DFT results

SevenNet-0 (machine-learned potential) predicts that ScTiFe4 (F-43m) has a cell volume per atom of 13.5 A^3/atom. r2SCAN+rVV10 with HSE06 band edges gives a H_i center in ordered CdSe0.25S0.75 (#31) (at the defect's most favorable μ limit) an energy of defect formation with the Fermi level at the gap centre of 1.32 eV. DFT-r2SCAN gives intermetallic Hf3Sc3Au8 (#38) a density ρ of 14.01 g cm⁻³, an average distance from each atom to its closest neighbor of 2.844 angstrom, a length of lattice vector a of 5.010 angstrom, a unit-cell parameter b of 5.016 angstrom, a lattice parameter c of 21.18 angstrom and an average distance from Sc to its 5 nearest neighbors of 2.868 angstrom. r2SCAN+rVV10 predicts that SnZnSbAs (#24) (at T = 300 K) has a third-order anharmonic force in classically sampled thermal configurations as a percent of the harmonic force of 18, a % of heat-carrying phonon scattering from 4ph processes of 12 and a coherences' conductivity κ_C as a percentage of total lattice thermal conductivity of 1.